Formula; Symmetry; Case; Theory; Remark; Result
Y3RuO6; #148; -; Meep, on r2SCAN with the gap of HSE06; -; "wire-grid extinction ratio at 365 nm 0.2 dB; wire-grid transmittance at 365 nm 96 %"
BaNi(PO4)2; #12; -; HSE06 hybrid DFT; -; calculated band gap 2.15 eV
PbAl2S4; #66; -; HSE06 hybrid DFT; -; calculated band gap 3.48 eV
YMgAlSe4; Imma; -; r2SCAN+rVV10; -; "electron density of states mass 0.26 m_e; effective density of conduction states at 300 K 3.3e+18 per cm³; distance to the next conduction band 1.33 eV; hole mass 0.94 m_e; hole density of states mass 1.6 m_e; effective density of valence states at 300 K 5e+19 per cm³"
Ac2Au3Al4Sn; #115; -; r2SCAN meta-GGA; -; "unscreened plasma energy of free electrons 4.43 eV; least unscreened plasma energy over polarisations 2.84 eV; lowest plasmon 12.84 eV; sunlight absorbed by an opaque piece 42 %; daylight through a 10 nm film 24 %; width of hyperbolic range 0.00 eV"
MgB2C2; #64; -; HSE06+SOC; -; "undoped conductivity over relaxation time (a, 900 K) 0.00028 ×10¹⁸ per Ω m s; undoped conductivity over relaxation time (b, 900 K) 0.00027 ×10¹⁸ per Ω m s; undoped conductivity over relaxation time (c, 900 K) 0.00012 ×10¹⁸ per Ω m s"
Mg2BeCd3Te6; P3m1; -1.5% biaxial strain in the (0001) plane; mBJ; -; mean electron mass 0.20 m_e
orthorhombic VIr; -; +2.4% uniaxial strain parallel to [010]; DFT-LDA; -; "density of states within about 0.2 eV of the Fermi level 0.703 states/eV per atom; mean Fermi velocity 2.724 10⁵ m/s; energy relative to the unstrained cell 6.500 meV/atom; uniaxial stress, positive in tension 6.535 GPa"
Ba2La2O2Se2S; C2/m; -; SevenNet-0 (machine-learned potential); -; energy of formation -2.55 eV/atom
a-Se0.55As0.39S0.06; -; -; r2SCAN+rVV10; "a learned potential made the glass; this method failed its lab check; its conductivities tend to be low"; "Allen-Feldman thermal conductivity (100 K) 0.138 W/(m K); Allen-Feldman thermal conductivity (150 K) 0.147 W/(m K); Allen-Feldman thermal conductivity (200 K) 0.151 W/(m K); Allen-Feldman thermal conductivity (250 K) 0.154 W/(m K); Allen-Feldman thermal conductivity (400 K) 0.156 W/(m K); Allen-Feldman thermal conductivity (500 K) 0.157 W/(m K)"
LaRh2In; P4/mmm; -; r2SCAN meta-GGA; -; "field gradient Vzz (In) 3.52 ×10²¹ V/m²; field gradient's asymmetry (In) 0.00; quadrupole coupling size (In) 65.7 MHz; highest NQR line (In) 10.9 MHz"
La2PdPtAl2; #26; -; r2SCAN meta-GGA; -; "field gradient Vzz (Pd) 16.3 ×10²¹ V/m²; field gradient's asymmetry (Pd) 0.03; quadrupole coupling size (Pd) 260 MHz; highest NQR line (Pd) 78.0 MHz"